formula, space group, case, functional, remark, result
Hf2Nb3Mo, "Cmmm, #65", -, r2SCAN, -, calculated density 10.69 g/cc; average nearest-neighbor distance 2.798 Å; lattice parameter a 4.796 Å; b lattice parameter 14.38 Å; lattice parameter c 3.295 Å; average nearest-neighbor distance around Hf (CN = 12) 3.082 Å
Ru4InSn6, "I-42m, #121", -, r2SCAN, -, imaginary part of the interband dielectric function at 0.5 eV 26; imaginary part of the interband dielectric function at 0.75 eV 19; imaginary part of the interband dielectric function at 1 eV 20; imaginary part of the interband dielectric function at 1.25 eV 24; imaginary part of the interband dielectric function at 1.5 eV 18; imaginary part of the interband dielectric function at 2 eV 16
BaP8, "P-1, #2", -, r²SCAN with HSE06 band edges, -, p-type pinning level above the valence band edge -0.40 eV; n-type doping limit (E_CBM − E_F) 0.03 eV
AgGaTe2(101)/BaTe2(100) heterointerface, -, -, r²SCAN+rVV10 with HSE06 band edges, -, valence band offset E_v(AgGaTe2) − E_v(BaTe2) -0.28 eV; conduction band offset E_c(AgGaTe2) − E_c(BaTe2) -0.30 eV
Ca2CuAuN, P4/mmm, -, HSE06, -, "near-Fermi-level density of states (DOS, window half-width ≈ 0.2 eV) 0.371 states/eV per atom"
Ba3Er2Cu2PtO10, "C2/m, #12", -, r²SCAN+U, -, AFM transition temperature T_N with 4f local moments omitted 8.0 K; molecular-field ordering temperature without the contribution of the 4f moments 13 K; Curie-Weiss temperature Θ_CW (4f moments not included) -11 K; magnon bandwidth 7.0 meV; maximum spin wave speed c_max 4.3 km/s; slowest spin-wave velocity v_sw 1.8 km/s
Pd2RhTe3 (001) surface, "Pnma, #62", slab: large, RPBE, -, adsorption energy of atomic hydrogen at the GGA-RPBE level -0.08 eV; adsorption energy of atomic sulfur at the GGA-RPBE level 0.13 eV; hydrogen adsorption energy minus sulfur adsorption energy calculated with the RPBE functional -0.21 eV
Cs2B12I12, "R-3, #148", -, r²SCAN+rVV10 shifted to the HSE06 gap, -, ordinary refractive index at 589 nm 2.02; refractive index along the c axis at 589 nm 2.01
SrAl2As2, "P6_3/mmc, #194", -, PBEsol, -, average volume per atom 24.4 Å³ per atom
Ti2VIr, "P4/mmm, #123", -, r²SCAN with spin–orbit coupling, -, orbital moment of Ti for c-axis magnetisation -0.007 μ_B; orbital moment of V for c-axis magnetisation -0.003 μ_B; orbital moment of Ti for a-axis magnetisation -0.002 μ_B; orbital moment of V for a-axis magnetisation -0.010 μ_B; orbital moment of Ir for a-axis magnetisation -0.002 μ_B
Ti6ZnSb2, "P-62m, #189", -, r2SCAN, -, resistivity–mean free path product along the worst axis 67.3 ×10⁻¹⁶ Ω m²
Fm-3m Ag(110) on R-3m KTbS2(10-14), -, -, r²SCAN+rVV10, this method failed a lab check: work of separation, separation work 0.950 J/m^2